First-principles data

Task: estimate the r2SCAN+rVV10 result for amorphous Hf53Zr47 oxynitride with 25% N (remark: a learned potential made the glass).
Answer: density ρ 7.77 g cm⁻³

Q: What does r2SCAN give for PtSi3P2 [P1]?
A: The largest component of the Pockels tensor is 2.26 pm/V, the maximum n³r is 137 pm/V and the max. EO figure of merit n³r/ε_r (ε_r parallel to the field) is 7.94 pm/V.

Q: What does r2SCAN+rVV10 give for CsCeMnTe3 [#63]?
A: The unsigned on-site spin magnetic moment (Ce, w/ SOC) is 1.03 Bohr magnetons and the unsigned on-site spin magnetic moment (Mn, w/ SOC) is 4.30 Bohr magnetons.

Q: What does optB86b-vdW give for CsPrCuTe3 [Cmcm]?
A: The heat of formation is -0.93 eV atom⁻¹.

Task: estimate the r2SCAN+rVV10 result for Ag2Pb2US6 [#12].
Answer: electron DOS effective mass 24 mₑ, conduction-band effective DOS at 300 K 2.9e+21 per cm³, energy of the next conduction band above the lowest one 0.23 eV, hole effective mass m_h* 0.83 mₑ, density of states effective mass of holes 1.4 mₑ and hole effective density of states (Nv) at 300 K 4e+19 per cm³

Q: What does vdW-DF3-opt2 give for the (110) surface of Sc2HfIr3 [#123] (slab thickness = 6.6 Å)?
A: The vacuum work function is 4.52 eV.

Q: What does r2SCAN give for ordered VW0.75Mo0.25 [#47] (remark: metallic, and in good metals electrons carry most of the heat)?
A: The Pugh ratio (K/G) is 4.01, the P-wave velocity V_P is 5.24 km/s, the shear sound velocity is 2.27 km/s, the Debye-averaged speed of sound is 2.56 km/s, the T_D is 313 K and the κ_min is 0.92 W/m·K.

Q: What does PBEsol give for Li2InBiBr6 [#148] (remark: without LO-TO splitting)?
A: The highest-frequency Γ mode without LO–TO splitting is 251 1/cm.

Task: estimate the r2SCAN+U result for TiV7O12 [#1].
Answer: B_0 217 GPa

Task: estimate the r2SCAN result for iron mononitride (FeN) [#216].
Answer: 11 component of the elastic stiffness tensor in Voigt notation 225 GPa, 12 component of the elastic stiffness tensor in Voigt notation 140 GPa and 44 component of the elastic stiffness tensor in Voigt notation 77.9 GPa

Q: What does r2SCAN+U+rVV10 give for TlMnFeCl6 [P312]?
A: The avg. Bader vol. (Tl) is 32.4 Å³, the avg. Bader vol. (Mn) is 11.2 Å³, the avg. Bader vol. (Fe) is 9.2 Å³ and the avg. Bader vol. (Cl) is 30.7 Å³.

Q: What does r2SCAN give for Ba3CaPt [Pm-3m]?
A: The shortest Ba–Pt bond length is 3.14 Å and the shortest Ba–Ca bond length is 4.44 Å.